C2HK5N4 in P4/ncc by r2SCAN+rVV10 (remark: without LO-TO splitting) => highest optical phonon frequency at Γ 2074 cm^-1
La3YO6 in Ia-3 by r²SCAN (remark: without LO-TO splitting) => highest optical phonon frequency at Γ 531 cm^-1
GaBrI2 in C2/m, at 1.5 GPa by LDA (remark: without LO-TO splitting) => highest optical phonon frequency at Γ 284 cm^-1
La2Ni3Ge in P-6m2, +1% biaxial strain in the (0001) plane, other dimensions held by MACE-MPA-0 (machine-learned potential) (remark: without LO-TO splitting) => highest optical phonon frequency at Γ 200 cm^-1
Ba4Ga2O7 in P21/c by r²SCAN (remark: without LO-TO splitting) => highest optical phonon frequency at Γ 696 cm^-1
Ca3HfTiO7 in I4mm by SevenNet-l3i5 (machine-learned potential) (remark: without LO-TO splitting) => highest optical phonon frequency at Γ 727 cm^-1
CaH4C4O6 in C2221 by r²SCAN (remark: without LO-TO splitting) => highest optical phonon frequency at Γ 3259 cm^-1
KNaNb2O6 in Pm by PBEsol (remark: without LO-TO splitting) => highest optical phonon frequency at Γ 848 cm^-1
La2RuGa10 in I4/mmm by MACE-MPA-0 (machine-learned potential) (remark: without LO-TO splitting) => highest optical phonon frequency at Γ 239 cm^-1
cubic perovskite AgMgF3 in Pm-3m by r²SCAN (remark: has imaginary modes; without LO-TO splitting) => highest optical phonon frequency at Γ 542 cm^-1
full-Heusler Fe2NbAl in Fm-3m by r²SCAN (remark: without LO-TO splitting) => highest optical phonon frequency at Γ 348 cm^-1
Sr2BaGa in P4mm by r²SCAN (remark: without LO-TO splitting) => highest optical phonon frequency at Γ 114 cm^-1